AM05 run on Ga₅P₄As (R3m) finished: unit cell volume (hexagonal axes) = 618.9 Å³, number of atoms in the cell = 30, volume per atom = 20.63 Å³